Simulation summary

formula	space group	theory	magnetic moment [μB/atom]
Mo$_{2}$Ag$_{3}$Co$_{3}$	Amm2, no. 38	PBEsol	0.02
RuTi$_{2}$O$_{6}$	P312, no. 149	r²SCAN	0.22